First-principles data

| compound | space group | system | theory | calculated band gap [eV] | experiment |
|---|---|---|---|---|---|
| cubic Fe₅Rh₃ | Im3̄m, cubic | - | r²SCAN | 0.00 | - |
| monoclinic CrWSi₄N₈ | Pm, monoclinic | - | HSE06 | 1.86 | - |
| orthorhombic SrGeSb | Cmcm, orthorhombic | - | r²SCAN | 0.00 | - |
| orthorhombic CuNbS₂ | Pnma, orthorhombic | - | HSE06 | 0.26 | - |
| orthorhombic CaMgF₄ | Cmc2₁, orthorhombic | - | PBE+D3 | 6.66 | - |
| orthorhombic W₅Mo | Cmmm, orthorhombic | - | PBE | 0.00 | - |
| tetragonal BeTe | P4/nmm, tetragonal | - | HSE06+D3 | 2.17 | BeTe (F-43m): band gap = 2.8 eV |
| BaCuScSe3 | C2/m | - | HSEsol | 1.15 | - |
| rhombohedral Rb₃NaMnCl₆ | R3̄m, rhombohedral | - | r²SCAN+U+rVV10 | 4.11 | - |
| BaZn3SnN4 | Cm | - | r²SCAN | 0.81 | - |
| hexagonal CaPt₃GeB | P6/mmm, hexagonal | ISPIN = 1 | r²SCAN | 0.00 | - |
| rhombohedral In₃BN₄ | R3̄m, rhombohedral | - | WC | 0.23 | - |
| monoclinic As₂Se₃ | P2₁/c, monoclinic | - | HSE06 | 2.00 | band gap = 2.1 eV (crystalline) |
| Ca3CdBr8 | R-3m | - | r²SCAN+rVV10 | 3.63 | - |
| cubic ScPb₂TaO₆ | Fm3̄m, cubic | - | PBE | 2.60 | - |
| zinc-blende InP | F-43m | +1% biaxial strain in the (111) plane | GW (G0W0 from PBE) | 1.12 | unstrained InP (F-43m): band gap = 1.35 eV (300 K) |